DFT results

MnSc₃O₇ [P2₁] by r2SCAN -> mean Mn spin moment together with the spin it induces in its surroundings 1.83 μ_B